DFT (r2SCAN) predicts that YInCO in R-3m has a cell volume V (hexagonal axes) of 376.8 Å³ and a number of atoms in the cell of 24.